C-type Y2O3, pair made of Ge substituting for Y and the Y vacancy (GeY–VY) | hybrid DFT (HSE06) (remark: Ge_Y–v_Y(-4) may not be converged; shallow levels aren't counted) | lowest stable charge state -4 e
CaF2 (Fm-3m), Y on Ca's site | hybrid DFT (HSE06) (remark: the host may rearrange around Y_Ca(-1); shallow levels aren't counted) | lowest stable charge state -1 e
beta-Si3N4, pair made of Al substituting for Si and the O interstitial (Al(Si)–O(i)) | hybrid DFT (HSE06) (remark: the host may rearrange around Al_Si–O_i(-3); shallow levels aren't counted) | lowest stable charge state -3 e